Computed values

Calculations on NaScS2 in R-3m with r²SCAN shifted to the HSE06 gap yield a refractive index at 589 nm (across c) of 2.51 and a refractive index at 589 nm (along c) of 2.30.